Calculated properties

Q: What does BEEF-vdW give for Co$_{3}$Pd$_{2}$ in P4/mmm, no. 123 (with the lattice vectors of Co$_{3}$Ni$_{2}$)?
A: The D(E) averaged from about 0.2 eV below to about 0.2 eV above E$_{F}$ is 0.953 states/eV per atom, the spin polarisation near the Fermi level is -68.78 % and the largest atomic spin magnetic moment is 1.773 μB.

Task: estimate the r2SCAN result for Ti$_{2}$PtCuGa$_{2}$ in P$\bar{6}$m2, no. 187.
Answer: Ga 4s PDOS per atom integrated over occupied states 1.2, normalized first moment of the occupied Ga 4s projected density of states about E$_{F}$ -7.20 eV, Ga 4p PDOS per atom integrated over occupied states 2.7 and normalized first moment of the occupied Ga 4p projected density of states about E$_{F}$ -3.30 eV

Q: What does HSE06 give for a random substitutional alloy of Sc$_{x}$In$_{1-x}$NbO$_{4}$ (x = 0.9) in P2/c, no. 13?
A: The calculated band gap is 5.14 eV.

Task: estimate the r2SCAN result for TiMoN$_{2}$ in Pmmn, no. 59.
Answer: elastic stiffness C44 195 GPa, elastic stiffness C55 199 GPa and elastic stiffness C66 208 GPa

Task: estimate the PBEsol result for LiF$_{2}$ in P$\bar{1}$, no. 2 (remark: without LO-TO splitting).
Answer: highest optical phonon frequency at Γ 743 1/cm

Q: What does HSE06+SOC give for the Zn$_{0.5625}$Mg$_{0.4375}$S$_{0.6875}$Te$_{0.3125}$–Hg$_{0.4375}$Zn$_{0.0625}$Mg$_{0.5}$S heterointerface, coherently strained to (001)-oriented GaAs?
A: The conduction band offset of the second layer with respect to the first layer is -0.984 eV, the valence band offset of the first layer with respect to the second layer is 0.857 eV, the calculated bandgap of the first layer is 2.308 eV and the calculated bandgap of the second layer is 2.181 eV.

Q: What does r²SCAN+rVV10 give for C12H8N2O6S in Pmn21?
A: The calculated min. direct gap is 3.08 eV.

Task: estimate the HSE06 result for KLi4NBr2 in R-3m (remark: without LO-TO splitting).
Answer: highest optical phonon frequency at Γ 699 1/cm

Q: What does r2SCAN give for Y$_{3}$GaS$_{6}$ in Cmc2$_{1}$, no. 36?
A: The static k value is 12.8.

Task: estimate the r²SCAN+rVV10 result for C$_{6}$H$_{5}$AsN$_{2}$S$_{2}$ in P$\bar{1}$, no. 2.
Answer: pressure coefficient of the band gap dE_g/dP -161 meV/GPa, calculated volumetric deformation potential of the energy gap 1.85 eV, calculated derivative of the smallest direct gap with respect to ln V 1.64 eV and incompressibility K 11.5 GPa

Q: What does r2SCAN give for indium on the nickel site in NiB in Cmcm, no. 63 (site fraction 1/12)?
A: The D(E) averaged from about 0.4 eV below to about 0.4 eV above E$_{F}$ is 0.378 states/eV per atom.

Q: What does r²SCAN shifted to the HSE06 gap give for Fr$_{3}$PtO$_{4}$ in I4/mmm, no. 139?
A: The RI (long-wavelength limit) is 2.15, the ε$_{inf}$ is 4.64, the optical constant n at 589 nm is 2.63, the optical birefringence (λ → ∞) is 0.472, the birefringence at a wavelength of 589 nm is 0.676 and the photon energy hν at the 1 per micron onset of direct absorption is 2.07 eV.

Task: estimate the r2SCAN result for Mg$_{2}$VIr$_{3}$ in Cmmm, no. 65.
Answer: compression modulus 189 GPa

Q: What does TM give for SnCSi in Imm2, no. 44 ((001) plane strained biaxially by +2.4%)?
A: The D(E) averaged from about 0.2 eV below to about 0.2 eV above E$_{F}$ is 0.174 states/eV per atom.

Q: What does r2SCAN give for In4 Ni1 Rh1 Sr2 in #38?
A: The absorptive part of the interband relative permittivity at 0.5 eV is 63, the absorptive part of the interband relative permittivity at 0.75 eV is 37, the absorptive part of the interband relative permittivity at 1 eV is 30, the absorptive part of the interband relative permittivity at 1.25 eV is 22, the absorptive part of the interband relative permittivity at 1.5 eV is 17 and the absorptive part of the interband relative permittivity at 2 eV is 13.

Q: What does r2SCAN give for Ti$_{4}$MnCo$_{5}$ in P4/mmm, no. 123?
A: The average Bader volume per Ti atom is 9.7 Å3, the average Bader volume per Mn atom is 11.8 Å3 and the average Bader volume per Co atom is 16.0 Å3.

Task: estimate the r2SCAN result for VZn2In in P4/mmm.
Answer: In 5p PDOS per atom integrated over occupied states 3.1 and normalized first moment of the occupied In 5p projected density of states about E$_{F}$ -3.81 eV

Task: estimate the r²SCAN+rVV10 result for CdZnTe$_{2}$ (30$\bar{1}$) in Cm, no. 8 (top layer ZnTe (out of CdZnTe$_{2}$), then CdZnTe$_{2}$ and, on the other side, top layer CdTe (out of CdZnTe$_{2}$), then CdZnTe$_{2}$).
Answer: average surface energy of the two slab faces 0.49 J m-2, position of filled surface states above the valence band edge 0.34 eV and mean surface stress (f$_{xx}$ + f$_{yy}$)/2 (tension positive) 0.1 N/m

Q: What does r2SCAN give for SrY$_{2}$AgAu$_{2}$In$_{3}$ in Amm2, no. 38?
A: The strontium electric field gradient (V$_{zz}$) is -3.07 ×10²¹ V/m², the (V$_{xx}$ − V$_{yy}$)/V$_{zz}$ at the Sr site is 0.27, the magnitude of C$_{Q}$(Sr) is 22.6 MHz, the highest zero-field quadrupole resonance frequency of the Sr nuclei is 3.75 MHz, the yttrium electric field gradient (V$_{zz}$) is 3.07 ×10²¹ V/m² and the (V$_{xx}$ − V$_{yy}$)/V$_{zz}$ at the Y site is 0.34.

Q: What does EV93 give for ilmenite-type CuVO$_{3}$ in R$\bar{3}$, no. 148?
A: The median energy of optical transitions is 1.748 eV.

Task: estimate the r2SCAN result for TcAlGe in P4/mmm, no. 123.
Answer: shear modulus of elasticity 145 GPa and Young modulus 346 GPa

Task: estimate the r2SCAN result for CoPt3 in Pm-3m.
Answer: compression modulus 243 GPa

Task: estimate the r2SCAN result for YRu$_{4}$As$_{12}$ in Im$\bar{3}$, no. 204.
Answer: absorption cross section per unit volume of a small sphere in water from 400 to 700 nm 6.4 μm²/μm³ and absorption cross section per unit volume of a small sphere in water from 700 to 1350 nm 2.0 μm²/μm³

Q: What does r²SCAN+rVV10 with HSE06 band edges give for sulfur on the selenium site in Ba$_{2}$SeS in R$\bar{3}$m, no. 166 (defect formation energy minimized over growth conditions) (remark: Its formation energy is below zero at every Fermi level, so either the crystal takes up this defect in bulk, or a competing phase that would limit it isn't listed)?
A: The formation energy E$_{f}$ of the defect with charge +1 for a Fermi level at the top of the valence band is -0.17 eV and the formation energy E$_{f}$ of the defect with charge 0 for a Fermi level at the top of the valence band is -0.16 eV.